Simulation summary

OFR2 run on aluminum bromide (space group P2₁/c) finished: unit cell volume = 518.4 Å³, number of atoms in the cell = 16